First-principles data

Calculations on CdAlAsSe in R3m (at 600 K) with r2SCAN+rVV10 yield a percentage ratio of third-order to harmonic forces under classical thermal sampling of 27, a percentage contribution of four-phonon processes to the scattering of heat-carrying phonons of 29 and a coherences' conductivity κC as a percentage of total lattice thermal conductivity of 2. With DFT (r2SCAN), we obtain for KCaBe2(BO3)2F in P-31c (at 600 K) a percentage ratio of third-order to harmonic forces under classical thermal sampling of 19, a percentage contribution of four-phonon processes to the scattering of heat-carrying phonons of 20 and a coherences' conductivity κC as a percentage of total lattice thermal conductivity of 30. With DFT (r2SCAN), we obtain for Sr2Ga2O5 in Pbca (at 600 K) a percentage ratio of third-order to harmonic forces under classical thermal sampling of 25, a percentage contribution of four-phonon processes to the scattering of heat-carrying phonons of 20 and a coherences' conductivity κC as a percentage of total lattice thermal conductivity of 45. With r2SCAN+rVV10, we obtain for K2LiTiAs2 in Ibam (at 300 K) a percentage ratio of third-order to harmonic forces under classical thermal sampling of 20, a percentage contribution of four-phonon processes to the scattering of heat-carrying phonons of 12 and a coherences' conductivity κC as a percentage of total lattice thermal conductivity of 3. With DFT (r2SCAN), we obtain for Ca3SeS2 in #164 (at 300 K) a percentage ratio of third-order to harmonic forces under classical thermal sampling of 18, a percentage contribution of four-phonon processes to the scattering of heat-carrying phonons of 12 and a coherences' conductivity κC as a percentage of total lattice thermal conductivity of 2. With r2SCAN+rVV10, we obtain for ScAgTe2 in #164 (at 300 K) a percentage ratio of third-order to harmonic forces under classical thermal sampling of 23, a percentage contribution of four-phonon processes to the scattering of heat-carrying phonons of 23 and a coherences' conductivity κC as a percentage of total lattice thermal conductivity of 15. With DFT (r2SCAN), we obtain for AgAsTeO6 in #163 (at 300 K) a percentage ratio of third-order to harmonic forces under classical thermal sampling of 12, a percentage contribution of four-phonon processes to the scattering of heat-carrying phonons of 13 and a coherences' conductivity κC as a percentage of total lattice thermal conductivity of 5. Calculations on CuYF6 in #148 (at 300 K) with DFT (r2SCAN) yield a percentage ratio of third-order to harmonic forces under classical thermal sampling of 20, a percentage contribution of four-phonon processes to the scattering of heat-carrying phonons of 15 and a coherences' conductivity κC as a percentage of total lattice thermal conductivity of 11. Calculations on MnCoMg14O16 in #123 (at 300 K) with r2SCAN+U yield a percentage ratio of third-order to harmonic forces under classical thermal sampling of 13 and a percentage contribution of four-phonon processes to the scattering of heat-carrying phonons of 5. With r2SCAN+rVV10, we obtain for In5As3S3 in #25 (at 300 K) a percentage ratio of third-order to harmonic forces under classical thermal sampling of 19, a percentage contribution of four-phonon processes to the scattering of heat-carrying phonons of 31 and a coherences' conductivity κC as a percentage of total lattice thermal conductivity of 2. With r2SCAN+U, we obtain for Fe4Sr4O11 in #65 (at 600 K) a percentage ratio of third-order to harmonic forces under classical thermal sampling of 23, a percentage contribution of four-phonon processes to the scattering of heat-carrying phonons of 22 and a coherences' conductivity κC as a percentage of total lattice thermal conductivity of 40. Calculations on 3R-molybdenum disulfide (at 600 K) with r2SCAN+rVV10 yield a percentage ratio of third-order to harmonic forces under classical thermal sampling of 16, a percentage contribution of four-phonon processes to the scattering of heat-carrying phonons of 4 and a coherences' conductivity κC as a percentage of total lattice thermal conductivity of 0.00. Calculations on Ni3Ti-type Pd3Ti (at 600 K) with DFT (r2SCAN) yield a percentage ratio of third-order to harmonic forces under classical thermal sampling of 24, a percentage contribution of four-phonon processes to the scattering of heat-carrying phonons of 12 and a coherences' conductivity κC as a percentage of total lattice thermal conductivity of 19. Calculations on magnesium sulfide in #160 (at 600 K) with DFT (r2SCAN) yield a percentage ratio of third-order to harmonic forces under classical thermal sampling of 29, a percentage contribution of four-phonon processes to the scattering of heat-carrying phonons of 23 and a coherences' conductivity κC as a percentage of total lattice thermal conductivity of 2. Calculations on Cr8Mn3ZnS16 in #160 (at 300 K) with DFT (r2SCAN) yield a percentage ratio of third-order to harmonic forces under classical thermal sampling of 17, a percentage contribution of four-phonon processes to the scattering of heat-carrying phonons of 4 and a coherences' conductivity κC as a percentage of total lattice thermal conductivity of 3. With DFT (r2SCAN), we obtain for NaGdGeO4 in Pnma (at 600 K) a percentage ratio of third-order to harmonic forces under classical thermal sampling of 22, a percentage contribution of four-phonon processes to the scattering of heat-carrying phonons of 11 and a coherences' conductivity κC as a percentage of total lattice thermal conductivity of 20. Calculations on ZnBa2AsN in #11 (at 600 K) with r2SCAN+rVV10 yield a percentage ratio of third-order to harmonic forces under classical thermal sampling of 30, a percentage contribution of four-phonon processes to the scattering of heat-carrying phonons of 13 and a coherences' conductivity κC as a percentage of total lattice thermal conductivity of 12. With r2SCAN+U, we obtain for GaMn2ZnO6 in #1 (at 300 K) a percentage ratio of third-order to harmonic forces under classical thermal sampling of 15, a percentage contribution of four-phonon processes to the scattering of heat-carrying phonons of 6 and a coherences' conductivity κC as a percentage of total lattice thermal conductivity of 4. With DFT (r2SCAN), we obtain for Nb2O5 in P212121 (at 300 K) a percentage ratio of third-order to harmonic forces under classical thermal sampling of 14, a percentage contribution of four-phonon processes to the scattering of heat-carrying phonons of 11 and a coherences' conductivity κC as a percentage of total lattice thermal conductivity of 17. With DFT (r2SCAN), we obtain for HgMgS2 in #115 (at 300 K) a percentage ratio of third-order to harmonic forces under classical thermal sampling of 24, a percentage contribution of four-phonon processes to the scattering of heat-carrying phonons of 32 and a coherences' conductivity κC as a percentage of total lattice thermal conductivity of 4. With DFT (r2SCAN), we obtain for Zr4MgO9 in #12 (at 600 K) a percentage ratio of third-order to harmonic forces under classical thermal sampling of 18, a percentage contribution of four-phonon processes to the scattering of heat-carrying phonons of 9 and a coherences' conductivity κC as a percentage of total lattice thermal conductivity of 29. With DFT (r2SCAN), we obtain for LaPtSbO6 in P312 (at 600 K) a percentage ratio of third-order to harmonic forces under classical thermal sampling of 19, a percentage contribution of four-phonon processes to the scattering of heat-carrying phonons of 7 and a coherences' conductivity κC as a percentage of total lattice thermal conductivity of 6. With r2SCAN+rVV10, we obtain for Sr3TaP3O in Pnma (at 300 K) a percentage ratio of third-order to harmonic forces under classical thermal sampling of 16, a percentage contribution of four-phonon processes to the scattering of heat-carrying phonons of 4 and a coherences' conductivity κC as a percentage of total lattice thermal conductivity of 4. With DFT (r2SCAN), we obtain for Zn4SeS3 in #215 (at 600 K) a percentage ratio of third-order to harmonic forces under classical thermal sampling of 29, a percentage contribution of four-phonon processes to the scattering of heat-carrying phonons of 25 and a coherences' conductivity κC as a percentage of total lattice thermal conductivity of 2. With r2SCAN+U, we obtain for yttrium cobaltite in #62 (at 600 K) a percentage ratio of third-order to harmonic forces under classical thermal sampling of 20, a percentage contribution of four-phonon processes to the scattering of heat-carrying phonons of 8 and a coherences' conductivity κC as a percentage of total lattice thermal conductivity of 11. With DFT (r2SCAN), we obtain for trigonal lanthanum fluoride (at 300 K) a percentage ratio of third-order to harmonic forces under classical thermal sampling of 15, a percentage contribution of four-phonon processes to the scattering of heat-carrying phonons of 16 and a coherences' conductivity κC as a percentage of total lattice thermal conductivity of 43. With DFT (r2SCAN), we obtain for CuVO3F in P-1 (at 300 K) a percentage ratio of third-order to harmonic forces under classical thermal sampling of 15, a percentage contribution of four-phonon processes to the scattering of heat-carrying phonons of 9 and a coherences' conductivity κC as a percentage of total lattice thermal conductivity of 10. Calculations on Sc2SrBa2O6 in #139 (at 600 K) with DFT (r2SCAN) yield a percentage ratio of third-order to harmonic forces under classical thermal sampling of 21, a percentage contribution of four-phonon processes to the scattering of heat-carrying phonons of 16 and a coherences' conductivity κC as a percentage of total lattice thermal conductivity of 20. Calculations on Au2Nb3 in #139 (at 300 K) with DFT (r2SCAN) yield a percentage ratio of third-order to harmonic forces under classical thermal sampling of 14, a percentage contribution of four-phonon processes to the scattering of heat-carrying phonons of 7 and a coherences' conductivity κC as a percentage of total lattice thermal conductivity of 1. Calculations on YRbS4 in #125 (at 600 K) with DFT (r2SCAN) yield a percentage ratio of third-order to harmonic forces under classical thermal sampling of 27, a percentage contribution of four-phonon processes to the scattering of heat-carrying phonons of 16 and a coherences' conductivity κC as a percentage of total lattice thermal conductivity of 14. Calculations on CaGeIrO6 in #163 (at 600 K) with DFT (r2SCAN) yield a percentage ratio of third-order to harmonic forces under classical thermal sampling of 19, a percentage contribution of four-phonon processes to the scattering of heat-carrying phonons of 7 and a coherences' conductivity κC as a percentage of total lattice thermal conductivity of 8. Calculations on Y2CaTe2Se2 in #10 (at 600 K) with r2SCAN+rVV10 yield a percentage ratio of third-order to harmonic forces under classical thermal sampling of 27, a percentage contribution of four-phonon processes to the scattering of heat-carrying phonons of 12 and a coherences' conductivity κC as a percentage of total lattice thermal conductivity of 8.